Computed values

Ga₄Al₃N₄As₃ (No. 160) by PBEsol → cell volume V (hexagonal axes, Z = 3) 649.2 Å³
KNaZn₂Sb₂ (No. 164) by PET-OMAD-S+D3(BJ) (machine-learned potential) → unit-cell volume 153.5 Å³, number of formula units Z 1
Y2CdO4 (Fd-3m) by r2SCAN → conventional cell volume 864.6 Å³, number of atoms in the cell 56
PtNiO₄ (No. 10) by vdW-DF-cx → unit cell volume 65.09 Å³, number of formula units Z 1, volume per atom 10.85 Å³
Pr₂Pt₂In (No. 127) by r2SCAN → cell volume V (10 atoms) 242.3 Å³, volume per atom 24.23 Å³
YNi₄Si₆ (No. 121) by PBEsol → conventional cell volume (22 atoms) 305.6 Å³, volume per atom 13.89 Å³
CdZnSSe (P3m1) by vdW-DF2 → volume of the unit cell (4 atoms) 108.5 Å³, volume per atom 27.13 Å³
rutile MgF2 (P42/mnm) by PBE → conventional cell volume (Z = 2) 67.67 Å³
TiGe₃ (No. 63) by HSE06 → cell volume (Z = 4) 265.3 Å³
Ti₃PdN (No. 74) by r2SCAN → cell volume (20 atoms) 273.4 Å³, volume per atom 13.67 Å³
KCuO₂ (potassium cuprate(III)) (No. 63) by PBE → unit cell volume (16 atoms) 326.4 Å³
RbAlMo₂O₈ (rubidium aluminum molybdate) (No. 164) by r2SCAN+rVV10 → cell volume (Z = 1) 194.4 Å³, volume per atom 16.20 Å³
InGaN₂ (No. 160) by PET-OMat-S (machine-learned potential) → volume of the conventional unit cell (hexagonal axes) 166.9 Å³, number of formula units Z 3
Ba₂MgGe₂ (No. 127) by r2SCANh → unit cell volume (10 atoms) 312.0 Å³
Sr₃P₄ (No. 43) by r2SCAN+rVV10 → unit cell volume 1441 Å³, number of formula units Z 8, volume per atom 25.74 Å³
BaMg₂N₂ (No. 164) by PET-OMAD-S (machine-learned potential) → unit cell volume 77.94 Å³, number of formula units Z 1
TaCrC2 (P4/mmm) by r2SCAN → volume of the unit cell (4 atoms) 41.44 Å³
PbSi7C8 (P3m1) by PBEsol → unit cell volume 178.8 Å³, number of formula units Z 1
RbAlSi (P63/mmc) by vdW-DF → cell volume V (Z = 2) 191.2 Å³, volume per atom 31.87 Å³
Hg2SeTe (Fdd2) by optPBE-vdW → cell volume V (32 atoms) 1096 Å³
InGa₂P₂As (No. 8) by PET-OMAD-S (machine-learned potential) → volume of the conventional unit cell (12 atoms) 271.3 Å³
NiAs-type magnesium telluride (No. 194) by AM05 → unit-cell volume 103.6 Å³, number of atoms in the cell 4, volume per atom 25.90 Å³
Y₃PdAl₅ (No. 189) by SCAN+rVV10 → cell volume V (Z = 1) 183.0 Å³, volume per atom 20.33 Å³
W₂MnRh₉ (No. 123) by r2SCAN → volume of the conventional unit cell (Z = 1) 168.2 Å³, volume per atom 14.02 Å³